DFT-r2SCAN predicts that tetragonal TiPbO3 (space group P4mm) has a peak electromechanical coupling k² of the shear thickness mode of 29.4 %, a largest effective transverse piezoelectric coefficient of a clamped film of 2.62 C/m² and an energy-harvesting figure of merit FOM_max of 18.7 GPa. DFT-r2SCAN predicts that ZrYO3 (space group C2) has a peak electromechanical coupling k² of the shear thickness mode of 2.4 %, a largest effective transverse piezoelectric coefficient of a clamped film of 0.67 C/m² and an energy-harvesting figure of merit FOM_max of 1.9 GPa. r2SCAN+U and HSE06 predicts that CaFeSnP3O12 (space group R3c) has a peak electromechanical coupling k² of the shear thickness mode of 0.1 %, a largest effective transverse piezoelectric coefficient of a clamped film of 0.11 C/m² and an energy-harvesting figure of merit FOM_max of 0.18 GPa. DFT-r2SCAN gives CdHgMg2S4 (space group I-42m) a peak electromechanical coupling k² of the shear thickness mode of 5.4 %, a largest effective transverse piezoelectric coefficient of a clamped film of 0.39 C/m² and an energy-harvesting figure of merit FOM_max of 1.8 GPa. DFT-r2SCAN gives Sc4MgCaS8 (space group R3m) a peak electromechanical coupling k² of the shear thickness mode of 4.7 %, a largest effective transverse piezoelectric coefficient of a clamped film of 0.45 C/m² and an energy-harvesting figure of merit FOM_max of 2.0 GPa. r2SCAN+rVV10 and r2SCAN predicts that SrAg2SnSeS3 (space group P1) has a peak electromechanical coupling k² of the shear thickness mode of 2.3 %, a largest effective transverse piezoelectric coefficient of a clamped film of 0.35 C/m² and an energy-harvesting figure of merit FOM_max of 1.0 GPa. r2SCAN+rVV10 and r2SCAN predicts that InSmBa2Se5 (space group Cmc2_1) has a peak electromechanical coupling k² of the shear thickness mode of 1.0 %, a largest effective transverse piezoelectric coefficient of a clamped film of 0.27 C/m² and an energy-harvesting figure of merit FOM_max of 0.63 GPa. DFT-r2SCAN gives NaTlF4 (space group P3121) a peak electromechanical coupling k² of the shear thickness mode of 0.1 %, a largest effective transverse piezoelectric coefficient of a clamped film of 0.05 C/m² and an energy-harvesting figure of merit FOM_max of 0.03 GPa.